First-principles data

According to a constant relaxation time in r²SCAN, zinc blende ZnS (F-43m, cubic) (temperature: 900, doping: 20) has a constant-relaxation-time thermoelectric power for 10²⁰ electrons/cm³ at 900 K of -88 μV/K and a CRTA Seebeck coefficient α at a p-type carrier density of 10²⁰ cm⁻³ and 900 K of 345 μV/K.